Calculated properties

Ba2MgC6O6N6 (#148)
functional: r2SCAN
Froehlich coupling parameter of the electron polaron: 4.46
polaronic binding energy of a conduction electron: 220 meV
electron polaron effective mass: 5.5 mₑ
valence-band Fröhlich constant: 9.66
averaged LO-phonon energy ELO: 46 meV

CaZnF4 (#141)
functional: r2SCAN
Froehlich coupling parameter of the electron polaron: 4.99
polaronic binding energy of a conduction electron: 235 meV
electron polaron effective mass: 2.5 mₑ
valence-band Fröhlich constant: 15.6
averaged LO-phonon energy ELO: 44 meV

RbSH (#11)
functional: r2SCAN+rVV10 and r2SCAN
Froehlich coupling parameter of the electron polaron: 3.05
polaronic binding energy of a conduction electron: 67 meV
electron polaron effective mass: 0.75 mₑ
valence-band Fröhlich constant: 5.66
averaged LO-phonon energy ELO: 21 meV

CuAu-ordered Ga2SbAs (P-4m2)
functional: r2SCAN+rVV10 and r2SCAN
Froehlich coupling parameter of the electron polaron: 0.027
polaronic binding energy of a conduction electron: 0.83 meV
valence-band Fröhlich constant: 0.072
binding energy E_pol of a hole polaron: 2.3 meV
averaged LO-phonon energy ELO: 31 meV

Bi2MgSnO6 (#146)
functional: r2SCAN
Froehlich coupling parameter of the electron polaron: 2.34
polaronic binding energy of a conduction electron: 134 meV
electron polaron effective mass: 1.2 mₑ
valence-band Fröhlich constant: 5.11
binding energy E_pol of a hole polaron: 305 meV
averaged LO-phonon energy ELO: 55 meV

Cu2SiSe2S (#36)
functional: r2SCAN
Froehlich coupling parameter of the electron polaron: 0.168
polaronic binding energy of a conduction electron: 6.7 meV
electron polaron effective mass: 0.19 mₑ
valence-band Fröhlich constant: 0.326
binding energy E_pol of a hole polaron: 13 meV
m_pol (holes): 0.74 mₑ

Ti3Sn7O20 (#65)
functional: r2SCAN
Froehlich coupling parameter of the electron polaron: 2.95
polaronic binding energy of a conduction electron: 245 meV
electron polaron effective mass: 3.3 mₑ
averaged LO-phonon energy ELO: 80 meV

BaZn(CN2)2 (#61)
functional: r2SCAN
Froehlich coupling parameter of the electron polaron: 3.35
polaronic binding energy of a conduction electron: 148 meV
electron polaron effective mass: 2.1 mₑ
averaged LO-phonon energy ELO: 42 meV